First-principles data

We ran r²SCAN on orthorhombic Ir2LaMg3PtY2 in Amm2 and found that its bulk modulus B is 91 GPa.
We ran r²SCAN on monoclinic Ga2SSe2 in Cc (remark: signs depend on the cell's orientation) and found that its piezoelectric tensor component e11 is 0.17 C/m², its piezoelectric tensor component e12 is 0.12 C/m², its piezoelectric tensor component e13 is -0.14 C/m², its piezoelectric tensor component e15 is 0.07 C/m², its piezoelectric tensor component e24 is 0.11 C/m² and its piezoelectric tensor component e26 is 0.00 C/m².
When tetragonal Pd3Sn4Y2Zn in P-4m2 is calculated with r²SCAN, the Pd–Sn nearest-neighbor distance is 2.57 angstrom, the Zn–Sn nearest-neighbor distance is 2.68 angstrom and the Y–Sn nearest-neighbor distance is 3.27 angstrom.
When AgAuHgO4 in P-1 is calculated with r²SCAN, the average distance from Au to its 4 nearest neighbors is 1.999 angstrom.
We ran r²SCAN+U on monoclinic Ge4MgMn2O12 in C2 and found that its B/G is 2.14, its longitudinal sound velocity v_L is 6.44 km s⁻¹, its transverse elastic wave velocity v_t is 3.46 km s⁻¹, its Debye-averaged speed of sound is 3.86 km s⁻¹, its Debye temperature T_D is 503 K and its minimum lattice contribution to the thermal conductivity is 1.4 W/m·K.
When Mg3NF3 in Pm-3m is calculated with r²SCAN, the mean onsite force constant of the magnesium atoms is 174 N/m, the mean onsite force constant of the nitrogen atoms is 270 N/m and the mean onsite force constant of the fluorine atoms is 94 N/m.
When La2Pd2Cu in Immm is calculated with r²SCAN, the magnitude of e²qQ/h at the Pd site is 251 MHz, the highest-frequency Pd NQR line is 74.2 MHz, the copper electric field gradient (V_zz) is -5.78 ×10²¹ V/m², the η_Q(Cu) is 0.98, the magnitude of e²qQ/h at the Cu site is 30.7 MHz and the highest-frequency Cu NQR line is 17.7 MHz.
When SrCaMgP2 in Cmc21 (at 300 K) is calculated with r²SCAN+rVV10, the median mean free path Λ of thermal energy carriers is 36 nm, the median group velocity v_g of the heat carriers is 3.0 km s⁻¹ and the median phonon scattering time for heat-carrying modes is 11 ps.
We ran r²SCAN on CaCoSi2 in P21/m and found that its 46 component of the elastic stiffness tensor in Voigt notation is -4.5 GPa.
When a neutral Hf vacancy (V_Hf) (6-fold site) in rhombohedral Al2C3Hf2Ti3 in R3m (40-atom cell) is calculated with r²SCAN, the mean radial displacement of the defect's first coordination shell (positive outward) is 0.094 angstrom and the maximum change in position of a host atom is 0.097 angstrom.
We ran MACE-MPA-0 (machine-learned potential) on trigonal Hg2SSe3Zn2 in P3m1 and found that its softest optical mode frequency at q = 0 (negative if unstable) is 22.60 cm⁻¹.
When trigonal BaFeO6Se in P312 (on the lattice of BaFeTeO6) is calculated with M08-SO, the computed E_gap is 5.13 eV.